First-principles data

* Li4OI2 [I4/mmm]: GGA-PBEsol unit cell volume 250.1 Å³, number of formula units Z 2, volume per atom 17.86 Å³
* Na2ZnHfSeS3 [Cm, no. 8]: GGA-PBEsol volume of the conventional unit cell (16 atoms) 407.8 Å³